CdGaO(BO3) (Ccc2) / r²SCAN / total magnetization per formula unit: 0.00 Bohr magnetons
Ta9P (P4/nmm) / r²SCAN+rVV10 / total spin moment: 0.00 μB per formula unit